Task: estimate the DFT (PBEsol) result for ordered YPt5Al1.5Ga0.5 [Amm2, no. 38].
Answer: unit cell volume (32 atoms) 497.8 Å³ and volume per atom 15.56 Å³

Task: estimate the r²SCAN+rVV10 result for Zn2Co2N [P4/mmm].
Answer: volume of the unit cell (5 atoms) 54.61 Å³

Q: What does DFT (r2SCAN) give for Al1 Ir2 Y2 [C2/c, no. 15]?
A: The volume of the conventional unit cell (20 atoms) is 407.2 Å³.

Task: estimate the DFT (PBEsol) result for S4 Si1 Zr1 [I4_1/amd, no. 141].
Answer: unit cell volume (24 atoms) 498.2 Å³ and volume per atom 20.76 Å³

Q: What does DFT (PBEsol) give for 4H-SiC?
A: The volume of the conventional unit cell (Z = 4) is 83.26 Å³ and the volume per atom is 10.41 Å³.

Task: estimate the PET-OMAD-S (machine-learned potential) result for La1 Lu5 O12 W1 [P1, no. 1].
Answer: unit cell volume 256.8 Å³ and number of atoms in the cell 19

Q: What does DFT (PBEsol) give for HfAl2F8 [C2/m]?
A: The unit-cell volume (Z = 2) is 299.8 Å³.

Task: estimate the r²SCAN+rVV10 result for Br6 Li2 Th1 [P-31m, no. 162].
Answer: cell volume V 256.0 Å³ and number of atoms in the cell 9

Task: estimate the DFT (PBEsol) result for ordered Na0.5Li0.5Cl0.5I0.5 [Cc, no. 9].
Answer: unit cell volume (16 atoms) 475.7 Å³

Q: What does DFT (PBE) give for Nb3 S5 [P1, no. 1]?
A: The unit cell volume is 295.7 Å³ and the number of formula units Z is 2.

Q: What does r²SCAN+U give for CdFe2SnO6 [Pbcm]?
A: The volume of the conventional unit cell is 474.8 Å³ and the number of atoms in the cell is 40.

Q: What does DFT (PBEsol) give for SnC3 [Imm2]?
A: The unit cell volume (Z = 4) is 167.3 Å³.